Zn2In3AlO8 (space group #166) by DFT (PBEsol) → unit-cell volume (hexagonal axes) 499.2 Å³, number of formula units Z 3
Cd3SSe2 (space group Cc) by DFT (PBEsol) → unit-cell volume 648.8 Å³, number of formula units Z 4
Cd3RhCrO6 (space group #167) by PBE+U → unit-cell volume (hexagonal axes, Z = 6) 898.3 Å³
SiSn (space group P3m1) by DFT (PBEsol) → unit-cell volume 269.3 Å³, number of atoms in the cell 10
Ti2CN (space group #123) by GFN1-xTB (tight binding) → unit-cell volume (Z = 1) 38.11 Å³
La2AuZnSi2 (space group #187) by r2SCAN meta-GGA → unit-cell volume 139.0 Å³, number of formula units Z 1, volume per atom 23.17 Å³
Zr2Ni3 (space group Fdd2) by r2SCAN meta-GGA → unit-cell volume (Z = 8) 601.6 Å³, volume per atom 15.04 Å³
BaPb2I6 (space group #148) by r²SCAN+rVV10 → unit-cell volume (hexagonal axes, Z = 3) 1221 Å³, volume per atom 45.21 Å³
BaAuSi (space group #187) by r2SCAN meta-GGA → unit-cell volume (Z = 1) 81.63 Å³
TaNb4Sb2Te2 (space group #8) by r²SCAN+rVV10 → unit-cell volume (Z = 2) 387.9 Å³
Al2B2N3As (space group #25) by DFT (PBE) → unit-cell volume (8 atoms) 80.95 Å³
LaAuS2 (space group Pc) by DFT (PBEsol) → unit-cell volume (Z = 2) 219.4 Å³
CuPt-ordered Ga2PAs by DFT (PBE) → unit-cell volume (hexagonal axes) 267.0 Å³, number of formula units Z 3
VWB4 (space group #51) by r2SCAN meta-GGA → unit-cell volume (12 atoms) 99.39 Å³
Cr2C (space group #162) by r2SCAN meta-GGA → unit-cell volume (Z = 3) 93.87 Å³
TiNbPt6 (space group #123) by r²SCAN+SOC → unit-cell volume (Z = 1) 122.9 Å³, volume per atom 15.36 Å³
TiVO4 (space group #14) by r2SCAN meta-GGA → unit-cell volume 121.6 Å³, number of formula units Z 2, volume per atom 10.13 Å³
Ti3V2Al (space group #65) by WC → unit-cell volume (Z = 2) 181.4 Å³
L12-ordered Fe3Pt by revTPSS → unit-cell volume 50.12 Å³, number of atoms in the cell 4
CsHgGa2I8 (space group #147) by r²SCAN+rVV10 → unit-cell volume 500.6 Å³, number of formula units Z 1
BaRhSn (space group #14) by r2SCAN meta-GGA → unit-cell volume (Z = 4) 352.0 Å³
CaZrNbVO8 (space group #119) by BEEF-vdW → unit-cell volume (24 atoms) 328.7 Å³, volume per atom 13.70 Å³
NiPdSi (space group P4/nmm) by DFT-LDA → unit-cell volume (Z = 2) 72.87 Å³, volume per atom 12.15 Å³
Zr3TaC2 (space group C2/m) by OFR2 → unit-cell volume 385.6 Å³, number of atoms in the cell 24